[r2SCAN+U] Ca₂NiO₄ (I4/mmm): E_above_hull = 70 meV atom⁻¹, electronic density of states at the Fermi level N(EF) = 0.47 per eV per atom, γ_band = 7.70 mJ/(mol K²), D_calc = 4.20 g/cm^3
[r²SCAN] Y₂HfInN (P4/mmm): E_above_hull = 112 meV atom⁻¹, cohesive energy (E_coh) = 5.37 eV per atom, electronic density of states at the Fermi level N(EF) = 0.54 per eV per atom, γ_band = 6.35 mJ/(mol K²), D_calc = 7.76 g/cm^3, formation energy with SOC = -1.016 eV per atom
[r²SCAN] LaPt₃Ge (P4mm): E_above_hull = 0.0 meV atom⁻¹, cohesive energy (E_coh) = 5.99 eV per atom, electronic density of states at the Fermi level N(EF) = 0.62 per eV per atom, γ_band = 7.25 mJ/(mol K²), D_calc = 13.67 g/cm^3, formation energy with SOC = -0.981 eV per atom
[r2SCAN+rVV10] Cs₃Cu₂HgCl₉ (P3̄m1): E_above_hull = 31 meV atom⁻¹, cohesive energy (E_coh) = 3.01 eV per atom, electronic density of states at the Fermi level N(EF) = 0.13 per eV per atom, γ_band = 4.5 mJ/(mol K²), D_calc = 4.58 g/cm^3, formation energy with SOC = -1.464 eV per atom
[r²SCAN] CaIr3Ge7 (R-3c): E_above_hull = 0.0 meV atom⁻¹, cohesive energy (E_coh) = 5.02 eV per atom, electronic density of states at the Fermi level N(EF) = 0.26 per eV per atom, γ_band = 6.8 mJ/(mol K²), D_calc = 10.05 g/cm^3, formation energy with SOC = -0.414 eV per atom
[r²SCAN] MgIr₅Al₄ (P4/mmm): E_above_hull = 16 meV atom⁻¹, cohesive energy (E_coh) = 6.13 eV per atom, electronic density of states at the Fermi level N(EF) = 0.12 per eV per atom, γ_band = 2.9 mJ/(mol K²), D_calc = 13.32 g/cm^3, formation energy with SOC = -0.932 eV per atom
[r²SCAN] FeCoZnGe (I4̄m2): E_above_hull = 181 meV atom⁻¹, cohesive energy (E_coh) = 3.63 eV per atom, electronic density of states at the Fermi level N(EF) = 0.37 per eV per atom, γ_band = 3.52 mJ/(mol K²), D_calc = 8.72 g/cm^3
[r²SCAN] DyPtGe2 (Immm) (remark: 4f levels left out): E_above_hull = 0.0 meV atom⁻¹, electronic density of states at the Fermi level N(EF) = 0.27 per eV per atom, γ_band = 2.48 mJ/(mol K²), D_calc = 10.87 g/cm^3, formation energy with SOC = -0.924 eV per atom
[r²SCAN] Zr₂Rh₂Ag (P4/mbm): E_above_hull = 74 meV atom⁻¹, cohesive energy (E_coh) = 5.65 eV per atom, electronic density of states at the Fermi level N(EF) = 0.61 per eV per atom, γ_band = 7.20 mJ/(mol K²), D_calc = 9.08 g/cm^3
[r²SCAN] Ti₃Pd₄In (Pmma): E_above_hull = 38 meV atom⁻¹, cohesive energy (E_coh) = 4.66 eV per atom, electronic density of states at the Fermi level N(EF) = 0.66 per eV per atom, γ_band = 12.40 mJ/(mol K²), D_calc = 8.87 g/cm^3
[r²SCAN] LiCeGe₂ (Pnma): E_above_hull = 0.0 meV atom⁻¹, cohesive energy (E_coh) = 4.06 eV per atom, electronic density of states at the Fermi level N(EF) = 0.27 per eV per atom, γ_band = 2.52 mJ/(mol K²), D_calc = 5.78 g/cm^3
[r²SCAN] Ti₂CoZn (P4/mmm): E_above_hull = 39 meV atom⁻¹, cohesive energy (E_coh) = 4.19 eV per atom, electronic density of states at the Fermi level N(EF) = 0.72 per eV per atom, γ_band = 6.84 mJ/(mol K²), D_calc = 6.36 g/cm^3